Simulation summary

## monoclinic La4Si7 [C2/m, #12]
DFT (r2SCAN) results
La-5d N(EF) per eV per La atom: 0.55
La-4f N(EF) per eV per La atom: 0.13
Si-3p N(EF) per eV per Si atom: 0.21

## triclinic HoMoO4Br [P-1, #2]
DFT (r2SCAN) results
number of electrons in occupied 5d states per Ho atom: 1.2
occupied Ho 5d band center relative to the valence band maximum: -3.87 eV
number of electrons in occupied 4d states per Mo atom: 3.4
occupied Mo 4d band center relative to the valence band maximum: -5.38 eV
number of electrons in occupied 2p states per O atom: 4.7
occupied O 2p band center relative to the valence band maximum: -3.72 eV

## orthorhombic AgAsSe [Pnma, #62]
r2SCAN+rVV10 results
Vzz(Ag): 3.41 ×10²¹ V/m²
Ag quadrupolar asymmetry parameter ηQ: 0.88
Vzz(As): -15.1 ×10²¹ V/m²
As quadrupolar asymmetry parameter ηQ: 0.22
magnitude of the As quadrupole coupling constant: 113 MHz
highest NQR transition frequency for As: 57.2 MHz

## trigonal Hf3Rh2Ir [P-3m1, #164]
DFT (r2SCAN) results
intensity reflection coefficient at 450 nm: 32 %
intensity reflection coefficient at 550 nm: 34 %
intensity reflection coefficient at 633 nm: 56 %
intensity reflection coefficient at 650 nm: 59 %

## B11 TiAu [P4/nmm, #129], +2.25% shear, axes [110] and [001]
hybrid DFT (HSE06) results
density of states within about 0.2 eV of the Fermi energy: 0.387 states/eV per atom
Fermi velocity averaged over the Fermi surface: 5.579 10⁵ m/s
elastic strain energy: 2.549 meV/atom
shear stress component: 2.264 GPa

## monoclinic Cr3Te4
r2SCAN+rVV10 results
remark: without LO-TO splitting
highest phonon wavenumber at q = 0 (without LO–TO splitting): 233 1/cm

## triclinic C16H14CuI2N2O5 [P-1, #2]
r2SCAN+rVV10 results
heat of formation: -0.27 eV per atom

## gamma2-CoZn13
DFT (r2SCAN) results
real relative permittivity (n² − k²) at 633 nm: -2.5
imaginary permittivity ε″ at 633 nm: 45

## trigonal Sr3NiOs2O9 [P-3m1, #164]
hybrid DFT (HSE06) results
maximum absolute site-projected moment within Ni spheres: 1.75 μ_B
maximum absolute site-projected moment within Os spheres: 1.31 μ_B
maximum absolute site-projected moment within O spheres: 0.17 μ_B

## Cd4ZnS5 [R3m], Al on Zn's site
hybrid DFT (HSE06) results
(0/+1) charge transition level above the VBM: 2.17 eV
donor ionization energy (0/+1): 0.03 eV

## orthorhombic Ca2Ni3 [Cmce, #64]
DFT (r2SCAN) results
remark: metallic, and in good metals electrons carry most of the heat
Pugh's ductility index (B/G): 2.24
longitudinal sound velocity: 5.02 km s⁻¹
shear wave velocity: 2.65 km s⁻¹
Debye velocity: 2.97 km s⁻¹
Debye temperature: 339 K
lower limit of lattice thermal conductivity: 0.84 W/m·K

## tetragonal Ni12IrPt3 [P4/mmm, #123]
DFT (r2SCAN) results
magnetization: 0.74 T
spin polarization ratio at the Fermi level: -73 %